Simulation summary

[r2SCAN] CuRuTeO6 (C2/c), at 600 K: phonon thermal conductivity along the a axis = 3.0 W/m·K, b-direction phonon thermal conductivity kph = 3.1 W/m·K, c-axis phonon thermal conductivity kph = 1.8 W/m·K
[r2SCAN] K4IrO4 (C2/m), at 300 K: phonon thermal conductivity along the a axis = 1.3 W/m·K, b-direction phonon thermal conductivity kph = 1.9 W/m·K, c-axis phonon thermal conductivity kph = 1.5 W/m·K
[r2SCAN+rVV10] ordered Cd0.5Zn0.5Se (Cm), at 300 K: phonon thermal conductivity along the a axis = 4.6 W/m·K, b-direction phonon thermal conductivity kph = 5.2 W/m·K, c-axis phonon thermal conductivity kph = 4.9 W/m·K
[r2SCAN+rVV10] Ba2AgP (R-3m), at 300 K: lattice thermal conductivity = 1.1 W/m·K, monoisotopic lattice thermal conductivity = 1.1 W/m·K, lattice contribution to the thermal conductivity with 100 nm grains = 0.92 W/m·K, lattice heat diffusivity = 1.0 mm²/s, constant-volume heat capacity = 1.07 MJ/(m³ K), heat-capacity-weighted anharmonic linewidth-to-frequency ratio in percent = 3.3
[r2SCAN+U] olivine-type MgCoSiO4, at 300 K: lattice thermal conductivity = 6.9 W/m·K, monoisotopic lattice thermal conductivity = 7.0 W/m·K, lattice contribution to the thermal conductivity with 100 nm grains = 5.1 W/m·K, lattice heat diffusivity = 2.5 mm²/s, constant-volume heat capacity = 2.74 MJ/(m³ K), heat-capacity-weighted anharmonic linewidth-to-frequency ratio in percent = 1.6
[r2SCAN+U] BaV4O9 (P2/c), at 600 K: phonon thermal conductivity along the a axis = 1.4 W/m·K, b-direction phonon thermal conductivity kph = 2.5 W/m·K, c-axis phonon thermal conductivity kph = 2.5 W/m·K
[r2SCAN+U] MgFeIrO6 (P-31c), at 600 K (remark: metallic, and in good metals electrons carry most of the heat; the lattice part leaves out scattering by electrons, so may be too high): lattice thermal conductivity = 2.8 W/m·K, monoisotopic lattice thermal conductivity = 2.8 W/m·K, lattice contribution to the thermal conductivity with 100 nm grains = 2.3 W/m·K, lattice heat diffusivity = 0.76 mm²/s, constant-volume heat capacity = 3.70 MJ/(m³ K), heat-capacity-weighted anharmonic linewidth-to-frequency ratio in percent = 4.0
[r2SCAN] Pr3Si2O8Cl (C2/c), at 300 K: phonon thermal conductivity along the a axis = 1.7 W/m·K, b-direction phonon thermal conductivity kph = 1.8 W/m·K, c-axis phonon thermal conductivity kph = 2.1 W/m·K
[r2SCAN] BaY2PtO5 (P4/mbm), at 600 K: lattice thermal conductivity = 2.0 W/m·K, monoisotopic lattice thermal conductivity = 2.0 W/m·K, lattice contribution to the thermal conductivity with 100 nm grains = 1.8 W/m·K, lattice heat diffusivity = 0.70 mm²/s, constant-volume heat capacity = 2.81 MJ/(m³ K), heat-capacity-weighted anharmonic linewidth-to-frequency ratio in percent = 7.6
[r2SCAN+rVV10] BiI2Br (C2/m), at 300 K: phonon thermal conductivity along the a axis = 0.60 W/m·K, b-direction phonon thermal conductivity kph = 0.53 W/m·K, c-axis phonon thermal conductivity kph = 0.36 W/m·K
[r2SCAN+rVV10] ordered SnSe0.5S1.5 (Cm), at 300 K: lattice thermal conductivity = 8.2 W/m·K, monoisotopic lattice thermal conductivity = 8.4 W/m·K, lattice contribution to the thermal conductivity with 100 nm grains = 4.8 W/m·K, lattice heat diffusivity = 5.2 mm²/s, constant-volume heat capacity = 1.59 MJ/(m³ K), heat-capacity-weighted anharmonic linewidth-to-frequency ratio in percent = 2.0
[r2SCAN+rVV10] barium hexaselenohypodiphosphate (P21/c), at 300 K: phonon thermal conductivity along the a axis = 0.92 W/m·K, b-direction phonon thermal conductivity kph = 0.84 W/m·K, c-axis phonon thermal conductivity kph = 1.3 W/m·K
[r2SCAN+U] CuFeO(PO4) (Pnma), at 300 K: lattice thermal conductivity = 4.8 W/m·K, monoisotopic lattice thermal conductivity = 4.9 W/m·K, lattice contribution to the thermal conductivity with 100 nm grains = 3.4 W/m·K, lattice heat diffusivity = 1.8 mm²/s, constant-volume heat capacity = 2.64 MJ/(m³ K), heat-capacity-weighted anharmonic linewidth-to-frequency ratio in percent = 1.9
[r2SCAN] Cu2Mg(PO4)2 (P1), at 600 K: lattice thermal conductivity = 3.0 W/m·K, monoisotopic lattice thermal conductivity = 3.0 W/m·K, lattice contribution to the thermal conductivity with 100 nm grains = 2.4 W/m·K, lattice heat diffusivity = 0.91 mm²/s, constant-volume heat capacity = 3.30 MJ/(m³ K), heat-capacity-weighted anharmonic linewidth-to-frequency ratio in percent = 3.9
[r2SCAN] monoclinic perovskite bismuth scandate, at 600 K: phonon thermal conductivity along the a axis = 1.6 W/m·K, b-direction phonon thermal conductivity kph = 1.4 W/m·K, c-axis phonon thermal conductivity kph = 1.5 W/m·K
[r2SCAN] atacamite copper oxychloride, at 300 K: phonon thermal conductivity along the a axis = 5.1 W/m·K, b-direction phonon thermal conductivity kph = 3.8 W/m·K, c-axis phonon thermal conductivity kph = 3.0 W/m·K
[r2SCAN] zinc sulfide (P3m1), at 600 K: lattice thermal conductivity = 12 W/m·K, monoisotopic lattice thermal conductivity = 13 W/m·K, lattice contribution to the thermal conductivity with 100 nm grains = 5.7 W/m·K, lattice heat diffusivity = 6.0 mm²/s, constant-volume heat capacity = 2.06 MJ/(m³ K), heat-capacity-weighted anharmonic linewidth-to-frequency ratio in percent = 4.1
[r2SCAN] ScVCo2Sb2 (Pmn21), at 600 K: lattice thermal conductivity = 5.3 W/m·K, monoisotopic lattice thermal conductivity = 5.3 W/m·K, lattice contribution to the thermal conductivity with 100 nm grains = 3.8 W/m·K, lattice heat diffusivity = 2.2 mm²/s, constant-volume heat capacity = 2.37 MJ/(m³ K), heat-capacity-weighted anharmonic linewidth-to-frequency ratio in percent = 1.1
[r2SCAN] W5Ge3 (I4/mcm), at 300 K (remark: metallic, and in good metals electrons carry most of the heat; the lattice part leaves out scattering by electrons, so may be too high): phonon thermal conductivity along the a axis = 4.1 W/m·K, b-direction phonon thermal conductivity kph = 4.1 W/m·K, c-axis phonon thermal conductivity kph = 5.2 W/m·K
[r2SCAN] tristrontium tungstate (R-3), at 300 K: phonon thermal conductivity along the a axis = 5.6 W/m·K, b-direction phonon thermal conductivity kph = 5.6 W/m·K, c-axis phonon thermal conductivity kph = 4.8 W/m·K
[r2SCAN] Cu2MgO4 (I41/a), at 300 K: lattice thermal conductivity = 6.1 W/m·K, monoisotopic lattice thermal conductivity = 6.1 W/m·K, lattice contribution to the thermal conductivity with 100 nm grains = 4.6 W/m·K, lattice heat diffusivity = 1.9 mm²/s, constant-volume heat capacity = 3.21 MJ/(m³ K), heat-capacity-weighted anharmonic linewidth-to-frequency ratio in percent = 2.2
[r2SCAN] gallium niobate (C2/m), at 300 K: lattice thermal conductivity = 8.9 W/m·K, monoisotopic lattice thermal conductivity = 8.9 W/m·K, lattice contribution to the thermal conductivity with 100 nm grains = 5.3 W/m·K, lattice heat diffusivity = 3.6 mm²/s, constant-volume heat capacity = 2.48 MJ/(m³ K), heat-capacity-weighted anharmonic linewidth-to-frequency ratio in percent = 2.4
[r2SCAN+rVV10] Rb2CuBr2Cl2 (Cmce), at 300 K: phonon thermal conductivity along the a axis = 0.52 W/m·K, b-direction phonon thermal conductivity kph = 0.96 W/m·K, c-axis phonon thermal conductivity kph = 0.99 W/m·K
[r2SCAN+rVV10] BaMnBiF (P4/nmm), at 300 K: phonon thermal conductivity along the a axis = 4.5 W/m·K, b-direction phonon thermal conductivity kph = 4.5 W/m·K, c-axis phonon thermal conductivity kph = 3.3 W/m·K
[r2SCAN] lutetium niobate (P2/c), at 600 K: lattice thermal conductivity = 3.1 W/m·K, monoisotopic lattice thermal conductivity = 3.1 W/m·K, lattice contribution to the thermal conductivity with 100 nm grains = 2.7 W/m·K, lattice heat diffusivity = 0.97 mm²/s, constant-volume heat capacity = 3.24 MJ/(m³ K), heat-capacity-weighted anharmonic linewidth-to-frequency ratio in percent = 5.1
[r2SCAN+U] Mg2Co3O8 (P-1), at 600 K: phonon thermal conductivity along the a axis = 9.7 W/m·K, b-direction phonon thermal conductivity kph = 10 W/m·K, c-axis phonon thermal conductivity kph = 7.2 W/m·K
[r2SCAN+U] FeAlTiO5 (Cmc21), at 300 K: lattice thermal conductivity = 10 W/m·K, monoisotopic lattice thermal conductivity = 10 W/m·K, lattice contribution to the thermal conductivity with 100 nm grains = 5.7 W/m·K, lattice heat diffusivity = 3.8 mm²/s, constant-volume heat capacity = 2.75 MJ/(m³ K), heat-capacity-weighted anharmonic linewidth-to-frequency ratio in percent = 2.6
[r2SCAN] Cu2GeS3 (Imm2), at 300 K: lattice thermal conductivity = 7.1 W/m·K, monoisotopic lattice thermal conductivity = 7.1 W/m·K, lattice contribution to the thermal conductivity with 100 nm grains = 3.3 W/m·K, lattice heat diffusivity = 3.4 mm²/s, constant-volume heat capacity = 2.05 MJ/(m³ K), heat-capacity-weighted anharmonic linewidth-to-frequency ratio in percent = 3.1 [observed: Cu2GeS3 (high-temperature modification, F-43m): thermal conductivity = 1.2 W/(m K) (sample with excess S)]
[r2SCAN+rVV10] WMoSe2S2 (P-3m1), at 600 K: phonon thermal conductivity along the a axis = 42 W/m·K, b-direction phonon thermal conductivity kph = 42 W/m·K, c-axis phonon thermal conductivity kph = 1.0 W/m·K
[r2SCAN] RbTmO2 (R-3m), at 600 K: phonon thermal conductivity along the a axis = 4.9 W/m·K, b-direction phonon thermal conductivity kph = 4.9 W/m·K, c-axis phonon thermal conductivity kph = 2.4 W/m·K
[r2SCAN] D0a TaNi3, at 600 K (remark: metallic, and in good metals electrons carry most of the heat; the lattice part leaves out scattering by electrons, so may be too high): lattice thermal conductivity = 4.6 W/m·K, monoisotopic lattice thermal conductivity = 4.7 W/m·K, lattice contribution to the thermal conductivity with 100 nm grains = 3.8 W/m·K, lattice heat diffusivity = 1.4 mm²/s, constant-volume heat capacity = 3.39 MJ/(m³ K), heat-capacity-weighted anharmonic linewidth-to-frequency ratio in percent = 1.7
[r2SCAN] Ca2AlTiSi2O9F (P1), at 300 K: phonon thermal conductivity along the a axis = 4.1 W/m·K, b-direction phonon thermal conductivity kph = 4.0 W/m·K, c-axis phonon thermal conductivity kph = 2.9 W/m·K